Simulation summary

Crystal & Space group & Theory & Remark & Magnetic moment [μB/atom] \\
\hline
RbOsO4 & I41/a, no. 88 & r²SCAN & - & 0.00 \\
triclinic MnCrO$_3$ & P$\bar{1}$ & r²SCAN & - & 0.00 \\
orthorhombic FrAlHBr$_3$ & Pnma & HSE06+D3 & - & 0.00 \\
tetragonal BaZnGaPb$_2$ & I4mm & r²SCAN & - & 0.00 \\
tetragonal K$_2$ReBr$_2$Cl$_4$ & I4/m & r²SCAN+rVV10 & - & 0.00 \\
Fe4ZnB4 & Immm, no. 71 & r²SCAN & - & 0.83 \\
tetragonal Sr$_2$FeO$_3$Cl & P4/nmm & r²SCAN+U+rVV10 & - & 0.00 \\
orthorhombic Cr$_3$B$_4$ & Immm & PBE & - & 0.00 \\
BaCdSi & P-6m2 & r²SCAN & - & 0.00 \\
trigonal Mn$_2$FeCl$_6$ & P$\bar{3}$1m & r²SCAN+U & the magnetic order is undecided & 1.56 \\
monoclinic GaSe$_6$Br$_3$ & C2/m & r²SCAN+D4 & - & 0.00 \\
tetragonal K$_4$Ag$_2$O & I4/mmm & r²SCAN+rVV10 & - & 0.00 \\